Crystal; Space group; Functional; Result
LiBiMgO4; Imma; r²SCAN; unit cell volume (28 atoms) 335.4 Å³
Zr6CoIn2; P-62m, hexagonal; r²SCAN; "volume of the conventional unit cell 194.0 Å³; number of atoms in the cell 9"
Ca2Bi2O7; C2/m, monoclinic; GGA-PBEsol; "unit cell volume (Z = 2) 383.2 Å³; volume per atom 17.42 Å³"
Fe4CoNi3; P4/mmm, tetragonal; HSE06; "volume of the unit cell (Z = 1) 93.47 Å³; volume per atom 11.68 Å³"
Ti6NiPd; Pm-3, cubic; GGA-PBEsol; "volume of the conventional unit cell 120.2 Å³; number of atoms in the cell 8"
TiAu6In; C2/m, monoclinic; PET-OMAD-S (machine-learned potential); "unit cell volume (Z = 2) 274.8 Å³; volume per atom 17.18 Å³"
Cu2CoCrO4; P-3m1, trigonal; r²SCAN+U; cell volume (Z = 1) 82.56 Å³
TiNbN2; P4/mmm, tetragonal; RPBE; "cell volume (4 atoms) 41.87 Å³; volume per atom 10.47 Å³"
Mg2GeO4; I-42m; HSE06; volume of the unit cell (14 atoms) 187.5 Å³
massicot (PbO); -; HSE06+D3; "unit-cell volume (8 atoms) 160.6 Å³; volume per atom 20.08 Å³"
LaNi2SbAs; Cmcm, orthorhombic; PET-OMat-S (machine-learned potential); "volume of the conventional unit cell 381.6 Å³; number of atoms in the cell 20"
W3MoS8; P-6m2, hexagonal; PBE+D3(BJ); "volume of the conventional unit cell 208.8 Å³; number of formula units Z 1"